First-principles data

At the Boltzmann equation in the hybrid HSE06 level, C2N2O (space group Pbcn, No. 60) (temperature: 300) shows a mean lattice thermal conductivity in HSE06 at 300 K of 158.8 W/(m K), a lattice thermal conductivity in its worst direction at 300 K by the Boltzmann equation in HSE06 of 118.71 W/(m K), a ratio of the best direction's lattice thermal conductivity to the worst's at 300 K by the Boltzmann equation in HSE06 of 1.57, a mean width of the phonons, as a share of their frequency, at 300 K by the Boltzmann equation in HSE06 of 0.31 % and a share of the lattice thermal conductivity that is tunnelling between modes at 300 K by the Boltzmann equation in HSE06 of 0.27 %.